Calculated properties

When Ti3Cu2 in I4/mmm is calculated with r²SCAN, the shortest Cu–Cu distance is 2.53 Å, the shortest Ti–Cu bond length is 2.62 Å and the shortest Ti–Ti distance is 2.82 Å.
We ran r²SCAN on Hf2NiS4 in Fd-3m and found that its electric field gradient (EFG) V_zz at nickel nuclei is 0.00 ×10²¹ V/m², its electric field gradient (EFG) V_zz at hafnium nuclei is 3.21 ×10²¹ V/m², its EFG asymmetry parameter η at the Hf site is 0.00, its unsigned quadrupole coupling constant (QCC) of Hf is 261 MHz, its frequency of the uppermost Hf NQR line is 56.0 MHz and its electric field gradient (EFG) V_zz at sulfur nuclei is 2.19 ×10²¹ V/m².
When a single palladium impurity atom in B2 FeRh is calculated with r²SCAN (remark: it replaces Fe), the dissolution energy at saturation is 0.01 eV, the volume change is 3.8 Å³ per solute atom and the impurity moment μ_imp is 0.3 μB.
We ran HSE06 on Bi2O11Ti4 in C2/m (+0.5% uniaxial strain along [010]) and found that its lattice parameter a is 14.69 Å, its unit-cell edge length b is 3.779 Å, its lattice parameter c is 10.14 Å, its D_calc is 6.319 g/cm³, its avg. NN distance r_NN is 1.935 Å and its shortest Ti nearest-neighbour distance is 1.782 Å. As measured, unstrained Bi2O11Ti4 (C2/c) has a density of 6.1 g/cm³ (single crystal, pycnometric).
We ran r²SCAN+rVV10 on AuBiSrTe3 in P21/m and found that its elastic stiffness C11 is 41.6 GPa, its elastic stiffness C12 is 24.7 GPa, its elastic stiffness C13 is 34.7 GPa, its elastic stiffness C22 is 76.4 GPa, its elastic stiffness C23 is 28.0 GPa and its elastic stiffness C33 is 48.8 GPa.
We ran r²SCAN on amorphous Ta0.73Ti0.19Zr0.08O2.365 (remark: a learned potential made the glass) and found that its static dielectric constant is 20.132.
We ran r²SCAN on Mo3VW in Cmcm and found that its bulk modulus K is 267 GPa.
We ran r²SCAN + spin-orbit coupling on conduction-band electrons in CdCu2GeSSe3 in Cm (remark: The undoped crystal's own electrons and holes change the coefficient by 10 μV/K or more up to 10¹⁸ per cm³ at 600 K and up to 10¹⁹ at 900 K, and the second set's often at heavier doping and lower temperature too. Those values hang on the gap, and on giving electrons and holes the same relaxation time. r2SCAN usually makes a gap too narrow. HSE06 gives these bands a gap of 0.97 eV) and found that its Seebeck coefficient S at T = 300 K and doping concentration 1e+18 cm⁻³ is -170 μV/K, its Seebeck coefficient S at T = 300 K and doping concentration 1e+19 cm⁻³ is -60 μV/K and its Seebeck coefficient S at T = 300 K and doping concentration 1e+20 cm⁻³ is -40 μV/K.
When AuCu4Zn8 in I4/mmm is calculated with r²SCAN, the CIELAB lightness L* is 90, the color coordinate a* is 0.00, the CIE b* is -1 and the chroma in the CIE L*a*b* colour space is 1.
When Ga3O6Sc in Pna21 is calculated with r²SCAN, the bulk modulus K is 153 GPa.
When wurtzite TeZn in P63mc is calculated with r²SCAN+rVV10, the frequency of the lowest Γ-point optical mode is 41 cm-1, the highest zone-centre vibrational frequency including the LO shift is 209 cm-1 and the dielectric factor 1/ε∞ − 1/ε0 in the Fröhlich coupling is 0.0307.
We ran r²SCAN+rVV10 on Cs4SeF2 in Cmcm and found that its E_hull is 43 meV per atom, its cohesion energy is 3.27 eV atom⁻¹ and its D_calc is 4.60 g/cm³.
We ran r²SCAN on Mg14NbY in Amm2 and found that its mean Bader charge on yttrium atoms is 0.91 e, its mean Bader charge on magnesium atoms is 0.32 e and its mean Bader charge on niobium atoms is -5.27 e.
When conduction-band electrons in LaPPd in P63/mmc is calculated with HSE06 + spin-orbit coupling, the Seebeck coefficient S at T = 600 K and doping concentration 1e+18 cm⁻³ is -9 μV/K, the Seebeck coefficient S at T = 600 K and doping concentration 1e+19 cm⁻³ is -9 μV/K, the Seebeck coefficient S at T = 600 K and doping concentration 1e+20 cm⁻³ is -12 μV/K and the Seebeck coefficient S at T = 600 K and doping concentration 1e+21 cm⁻³ is -28 μV/K.
We ran PBEsol on columbite MgNb2O6 and found that its lowest q = 0 optical phonon frequency ν_opt (minus sign if imaginary) is 73.67 cm-1, its one-third of the trace of the high-frequency dielectric tensor is 4.941 and its static refractive index n(0) averaged over directions is 2.223.
When Pm-3m ScF3(110) on I-42d CuGaSe2(110) is calculated with r²SCAN+rVV10, the work of separation is 0.848 J/m², the d_min (film–substrate) is 1.98 Å and the interfacial dipole is 0.569 eV.
We ran SCAN+rVV10 on Rb2SrSnTe4 in I-42m (remark: doubtful: it includes the strain energy of another functional's geometry) and found that its ΔE_f is -1.04 eV atom⁻¹.
When AuGeN2Ti4 in P-6m2 is calculated with r²SCAN, the bulk modulus K is 187 GPa.
When SrAgAlF6 in P-31c is calculated with HSE06, the theoretical minimum vertical gap between the valence and conduction bands is 5.08 eV, the theoretical band-gap energy (incl. SOC) is 4.95 eV and the theoretical spin-orbit-corrected direct band-gap energy is 4.95 eV.
We ran PBEsol on Cu2La2O5 in Pbam (+2.4% biaxial strain in the (001) plane, other dimensions held) and found that its electronic density of states near the Fermi level (within about 0.4 eV) is 0.253 states/eV per atom, its strain energy is 12.19 meV per atom and its mean in-plane normal stress in the tension-positive convention is 6.213 GPa.
We ran EAM (force field) on Co2Fe5Ni5 in C2/m (remark: doubtful: it relaxed to a cell whose proportions differ from the given one's by over 8%) and found that its Hill shear modulus is 51.79 GPa, its modulus of elasticity (Hill average) is 138.9 GPa, its Poisson's ratio (Hill) is 0.342, its longitudinal acoustic velocity (polycrystalline average) is 5.035 km s⁻¹, its aggregate shear-wave velocity V_S is 2.470 km s⁻¹ and its elastic Debye temperature θ_D is 368.5 K.
When Cs2BaBe2F8 in R-3m is calculated with r²SCAN, the ΔE_f is -3.58 eV atom⁻¹.
When F(O) in BaMgO2 in P4/nmm (site 2c at 0.25 0.25 0.66, in the growth that favours it most) is calculated with r²SCAN with HSE06 band edges (remark: further charges may be stable), the defect formation energy ΔH_D,q (q = +1, E_F = E_V) is -3.04 eV and the defect formation energy ΔH_D,q (q = 0, E_F = E_V) is 1.13 eV.
We ran G0W0 from r²SCAN on Br4CsNbS in C2 and found that its theoretical direct–fundamental quasiparticle gap difference (G₀W₀, electron–hole interaction neglected) is 0.07 eV.